First-principles data

Ge2PtSiSr in Fmm2, #42 by HSE => mean atomic volume 19.7 Å3/atom